Simulation summary

PdCo3GeSi3 (R3) by r²SCAN+rVV10 → unit cell volume (hexagonal axes) 279.8 Å³, number of formula units Z 3
filled β-cristobalite-type TaCsN2 by optB88-vdW → unit cell volume (Z = 8) 708.8 Å³, volume per atom 22.15 Å³
Mg5InSi (P4/mmm) by r²SCAN+D3(BJ) → unit cell volume (7 atoms) 150.8 Å³
titanium niobium germanide TiNbGe (Pmm2) by DFT (r2SCAN) → volume of the unit cell 99.79 Å³, number of atoms in the cell 6
alpha-MnNaO2 (C2/m) by DFT (PBE) (remark: not the ground state) → conventional cell volume (8 atoms) 90.90 Å³, volume per atom 11.36 Å³
potassium palladium iridium oxide KPdIrO6 (P312) by DFT (r2SCAN) → unit-cell volume (9 atoms) 138.2 Å³
zirconium aluminum phosphide Zr6Al2P (P-62m) by hybrid DFT (HSE06) → unit cell volume 182.7 Å³, number of formula units Z 1
ferroelastic Pb3P2O8 by r²SCAN+rVV10 → conventional cell volume 712.9 Å³, number of formula units Z 4, volume per atom 13.71 Å³
hafnium zirconium titanium nitride Hf2ZrTiN2 (Amm2) by PET-MAD-S 1.6 (machine-learned potential) → unit cell volume 177.0 Å³, number of formula units Z 2, volume per atom 14.75 Å³
Ga15CuAs15At (Cm) by r²SCANh → volume of the unit cell 1478 Å³, number of formula units Z 2
indium lithium oxide InLiO (P4/mmm) by MACE-MPA-0 (machine-learned potential) → volume of the unit cell (3 atoms) 40.77 Å³
Ag2H2OSe (Pm) by DFT (LDA) (remark: doubtful: it relaxed to a cell whose proportions differ from the given one's by over 8%) → conventional cell volume (Z = 1) 81.45 Å³
ZrHfBa2SO5 (Imma) by DFT (PBE) → volume of the conventional unit cell (40 atoms) 669.5 Å³
cadmium sulfide CdS (P3m1) by DFT (r2SCAN) → cell volume (20 atoms) 509.2 Å³, volume per atom 25.46 Å³
Y3NiZn2Al3 (P-62m) by r²SCAN+rVV10 → unit cell volume 173.9 Å³, number of atoms in the cell 9
MnGeF6 (Fm-3m) by r²SCAN+U → volume of the unit cell 474.9 Å³, number of atoms in the cell 32, volume per atom 14.84 Å³